First-principles data

crystal & symmetry & method & result \\
\hline
Cr2Mo3O12 & Pbcn & DFT (r2SCAN) & cell volume V 891.5 Å³; number of formula units Z 4; volume per atom 13.11 Å³ \\
HfTaSb & I4/mmm & DFT (r2SCAN) & cell volume V 249.0 Å³; number of formula units Z 4 \\
B3 beryllium telluride & - & PET-OMat-S (machine-learned potential) & cell volume V 182.0 Å³; number of atoms in the cell 8 \\
HfMoSi$_{4}$ & Cmme & DFT-PBE & cell volume V 359.5 Å³; number of formula units Z 4 \\
BaSr$_{2}$Sn$_{3}$O$_{9}$ & C2 & DFT (r2SCAN) & cell volume V 813.6 Å³; number of formula units Z 4 \\
YAsO3 & R3m & PET-MAD-S 1.6 (machine-learned potential) & cell volume V (hexagonal axes) 261.6 Å³; number of formula units Z 3 \\
LuAgTe$_{2}$ & R$\bar{3}$m & r2SCAN+rVV10 & cell volume V (hexagonal axes, 12 atoms) 336.1 Å³ \\
Lu10PN & P2/m & DFT (r2SCAN) & cell volume V 310.2 Å³; number of formula units Z 1; volume per atom 25.85 Å³ \\
LiSbS$_{2}$ & C2/c & hybrid DFT (HSE06) & cell volume V (16 atoms) 343.4 Å³; volume per atom 21.46 Å³ \\
tetragonal dimanganese boride & - & BLYP & cell volume V (12 atoms) 110.8 Å³ \\
Ga$_{4}$Al$_{2}$AsP$_{5}$ & Cm & optPBE-vdW & cell volume V (24 atoms) 515.8 Å³; volume per atom 21.49 Å³ \\
MgCu$_{2}$Ga & I$\bar{4}$m2 & DFT (r2SCAN) & cell volume V 111.6 Å³; number of formula units Z 2; volume per atom 13.95 Å³ \\